Ag(AsF6)F (space group Pnma, No. 62) by r2SCAN => electron density of states mass 2.9 m_e, effective density of conduction states at 300 K 1.3e+20 per cm³, distance to the next conduction band of its spin 0.00 eV, hole mass 5.7 m_e, hole density of states mass 10 m_e, effective density of valence states at 300 K 8.4e+20 per cm³
ZrMnGeC (space group P-6m2) by r2SCAN => theoretical band gap 0.00 eV